We ran r2SCAN meta-GGA on CuRhNi [#11] and found that its electronic density of states at the Fermi level N(E_F) is 0.86 per eV per atom.
When Ba2PdGa4Ge3 [P-4m2] is calculated with r2SCAN meta-GGA, the electronic density of states at the Fermi level N(E_F) is 0.32 per eV per atom.
We ran r²SCAN+U on UCe₄O₁₀ [#87] and found that its electronic density of states at the Fermi level N(E_F) is 0.51 per eV per atom.
When Cr2Se3 [P-31c] is calculated with r2SCAN meta-GGA, the electronic density of states at the Fermi level N(E_F) is 0.036 per eV per atom.
We ran r2SCAN meta-GGA on Au₈Mn [#139] and found that its electronic density of states at the Fermi level N(E_F) is 0.33 per eV per atom.
When MnPa2SeS4 [C2/m] is calculated with r2SCAN meta-GGA, the electronic density of states at the Fermi level N(E_F) is 0.095 per eV per atom.
When ZnCo₂Ge₂ [#51] is calculated with r2SCAN meta-GGA, the electronic density of states at the Fermi level N(E_F) is 0.33 per eV per atom.
We ran r2SCAN meta-GGA on MgCrB14 [Imma] and found that its electronic density of states at the Fermi level N(E_F) is 0.11 per eV per atom.
We ran r2SCAN meta-GGA on Tl₄Ba [#12] and found that its electronic density of states at the Fermi level N(E_F) is 0.40 per eV per atom.
When Cu₂Rh₃Sr [#191] is calculated with r2SCAN meta-GGA, the electronic density of states at the Fermi level N(E_F) is 0.58 per eV per atom.
We ran r2SCAN meta-GGA on Zr3In [I4/mmm] and found that its electronic density of states at the Fermi level N(E_F) is 0.85 per eV per atom.
When Sc3Pt12Al [P4/mmm] is calculated with r2SCAN meta-GGA, the electronic density of states at the Fermi level N(E_F) is 0.67 per eV per atom.
When Sn₃NiSr₂ [#69] is calculated with r2SCAN meta-GGA, the electronic density of states at the Fermi level N(E_F) is 0.48 per eV per atom.
When CuMg₂Sc [#63] is calculated with r2SCAN meta-GGA, the electronic density of states at the Fermi level N(E_F) is 0.66 per eV per atom.
We ran r²SCAN+rVV10 on La3GeTe2 [Immm] and found that its electronic density of states at the Fermi level N(E_F) is 0.36 per eV per atom.
We ran r2SCAN meta-GGA on ZrInFeS₃ [#63] and found that its electronic density of states at the Fermi level N(E_F) is 0.22 per eV per atom.
We ran r2SCAN meta-GGA on Cu4AgZn5 [P4/mmm] and found that its electronic density of states at the Fermi level N(E_F) is 0.25 per eV per atom.
We ran r2SCAN meta-GGA on Ag₂RhCa₃ [#65] and found that its electronic density of states at the Fermi level N(E_F) is 0.41 per eV per atom.
When Pt₄NiFe [#65] is calculated with r2SCAN meta-GGA, the electronic density of states at the Fermi level N(E_F) is 0.53 per eV per atom.
We ran r2SCAN meta-GGA on Pt₂Rh₃La [#191] and found that its electronic density of states at the Fermi level N(E_F) is 0.74 per eV per atom.
We ran r2SCAN meta-GGA on Sc2PtAg [Fm-3m] and found that its electronic density of states at the Fermi level N(E_F) is 0.62 per eV per atom.
When SnZn₃Pt₄Ba₂ [#115] is calculated with r2SCAN meta-GGA, the electronic density of states at the Fermi level N(E_F) is 0.43 per eV per atom.
When NiMoP₂ [#194] is calculated with r2SCAN meta-GGA, the electronic density of states at the Fermi level N(E_F) is 0.26 per eV per atom.
We ran r2SCAN meta-GGA on PdSrP [#187] and found that its electronic density of states at the Fermi level N(E_F) is 0.40 per eV per atom.
When Zn₃PdCa₂Ge₄ [#115] is calculated with r2SCAN meta-GGA, the electronic density of states at the Fermi level N(E_F) is 0.34 per eV per atom.
We ran r2SCAN meta-GGA on SnY₆Se₃S₂ [#12] and found that its electronic density of states at the Fermi level N(E_F) is 0.33 per eV per atom.
When BiRhY [#216] is calculated with r2SCAN meta-GGA, the electronic density of states at the Fermi level N(E_F) is 0.95 per eV per atom.
We ran r2SCAN meta-GGA on titanium monosulfide [#187] and found that its electronic density of states at the Fermi level N(E_F) is 0.15 per eV per atom.
We ran r2SCAN meta-GGA on Co₂ScB₂ [#139] and found that its electronic density of states at the Fermi level N(E_F) is 0.36 per eV per atom.
When BiAg₈Ca₃ [#160] is calculated with r2SCAN meta-GGA, the electronic density of states at the Fermi level N(E_F) is 0.45 per eV per atom.
We ran r²SCAN+rVV10 on Ag₂ICl₄ [#12] and found that its electronic density of states at the Fermi level N(E_F) is 0.71 per eV per atom.
We ran r2SCAN meta-GGA on AgSc₆C₃ [#11] and found that its electronic density of states at the Fermi level N(E_F) is 0.63 per eV per atom.